* tetragonal Y$_2$AgO$_2$ (I4/mmm, #139): MS0 cell volume V (10 atoms) 182.6 Å³
* SnSi4C5 (I-4m2): DFT (r2SCAN) cell volume V 226.8 Å³, number of formula units Z 2
* Na2MgSiTe4 (I-42m): DFT (r2SCAN) cell volume V 476.4 Å³, number of formula units Z 2, volume per atom 29.78 Å³
* L10 TiRh: r2SCAN+D3 cell volume V (Z = 1) 28.96 Å³
* orthorhombic Y$_2$VTe$_5$ (Pbam, #55): r2SCAN+rVV10 cell volume V (Z = 2) 445.0 Å³, volume per atom 27.81 Å³
* rhombohedral AgRhS$_2$ (R3m, #160): r2SCAN+D4 cell volume V (hexagonal axes) 214.9 Å³, number of formula units Z 3
* NaLaAuP (F-43m): DFT (PBEsol) cell volume V 356.8 Å³, number of atoms in the cell 16
* CuFeHf2O6 (R3): r2SCAN+U cell volume V (hexagonal axes) 350.1 Å³, number of formula units Z 3
* Pt4SeS3 (Pm-3m): DFT (PBEsol) cell volume V 128.0 Å³, number of formula units Z 1
* tetragonal FeGa$_2$Se$_4$ (I-42m, #121): DFT (r2SCAN) cell volume V (14 atoms) 340.0 Å³
* orthorhombic SnS$_2$ (Pnnm, #58): DFT-LDA (remark: doubtful: it relaxed to a cell whose proportions differ from the given one's by over 8%) cell volume V (6 atoms) 138.6 Å³
* hexagonal CePtSb (P6$_3$mc, #186): DFT (PBE) cell volume V 147.1 Å³, number of atoms in the cell 6, volume per atom 24.51 Å³
* orthorhombic Pr$_2$CrC$_2$ (Pnma, #62): DFT (PBE) cell volume V 359.8 Å³, number of formula units Z 4, volume per atom 17.99 Å³
* tetragonal CuIn$_4$AlTe$_8$ (P-42m, #111): DFT (r2SCAN) cell volume V (Z = 1) 478.3 Å³, volume per atom 34.17 Å³
* trigonal ordered Al$_{4.5}$Ga$_{1.5}$N (P-3m1, #164): PBEsol+SOC cell volume V 217.9 Å³, number of atoms in the cell 14
* Ta (Fm-3m): EAM (force field) cell volume V 70.97 Å³, number of atoms in the cell 4, volume per atom 17.74 Å³
* Co3PtSi4 (R3): DFT (PBEsol) cell volume V (hexagonal axes, 24 atoms) 275.2 Å³
* cubic USn (Pm-3m, #221): DFT (PBEsol) cell volume V (2 atoms) 49.85 Å³
* orthorhombic Ca$_2$Pt$_3$ (Immm, #71): DFT (r2SCAN) cell volume V 208.3 Å³, number of atoms in the cell 10
* V2Se5 (I4/mmm): DFT (PBE) cell volume V 485.8 Å³, number of atoms in the cell 14
* orthorhombic FeCoB$_2$ (Pmn2$_1$, #31): PET-OMat-S (machine-learned potential) cell volume V (Z = 2) 62.90 Å³
* rhombohedral Sn$_3$WO$_6$ (R3m, #160): DFT (r2SCAN) cell volume V (hexagonal axes, 30 atoms) 546.3 Å³, volume per atom 18.21 Å³
* monoclinic MoRu$_2$ (C2/c, #15): MACE-MPA-0 (machine-learned potential) cell volume V (12 atoms) 174.6 Å³
* tetragonal Rb$_2$CrBr$_4$ (I4/mmm, #139): HISS cell volume V 490.4 Å³, number of atoms in the cell 14, volume per atom 35.03 Å³